Calculated properties

Crystal & Symmetry & Functional & Spectral position of the reflectivity minimum [nm] & Minimum reflectance of the dip [%] \\
\hline
Sc4RuTe & P21/m & r²SCAN & 500 & 42 \\